With DFT-r2SCAN, we obtain for orthorhombic RhZr in Pnma a shortest Zr–Rh bond length of 2.60 Å.
Calculations on a film of LaPt2 on Ge(001) with r2SCAN with HSE06 band edges (remark: this method failed its lab check) yield an n-type SBH of 0.34 eV and a p-type SBH of 0.31 eV.
With DFT-HSE06, we obtain for tetragonal GeTc2O6 in P42/mnm an E_form of -1.61 eV per atom.
Calculations on rhombohedral AlCdPS in R3m with DFT-PBEsol yield a C13 of 47.41 GPa, a C33 of 140.1 GPa, a C44 of 26.48 GPa, a VRH Poisson's ratio of 0.317, a longitudinal acoustic velocity (polycrystalline average) of 5.514 km s⁻¹ and a S-wave velocity of the polycrystalline material of 2.856 km s⁻¹.
Calculations on orthorhombic Bi2Sn2Y5 in Cmce with r2SCAN+rVV10 yield a total spin magnetization with SOC of 0.99 μB per formula unit.
Calculations on a substitutionally disordered alloy of Cu2ZnSn0.75Ge0.25S4 in I-4 with DFT-r2SCAN yield an E_form of -0.57 eV per atom.
With DFT-HSE06, we obtain for tetragonal SnLi2MgTe4 in I-4 (under 2 GPa pressure) a volume change of -6.682 %.
With DFT (LDA), we obtain for trigonal Al2In2STe3 in P3m1 a CBM effective mass of 0.15 m_e.
Calculations on the (110) surface of NbFeIrAl in F-43m (8.6 Å film) with DFT-PBEsol (remark: doubtful) yield a magnetic moment of 0.04 μB per atom.
Calculations on tetragonal IrOsEuSi2 in I-4m2 with DFT-r2SCAN yield an E_form of -0.87 eV per atom.
With DFT-r2SCAN, we obtain for Li2CoSnS4 in Pc an E_form of -0.92 eV per atom.
With r2SCAN+rVV10, we obtain for orthorhombic SiB2O5 in C2221 (without spin polarization) a volume per atom of 11.5 Å^3/atom.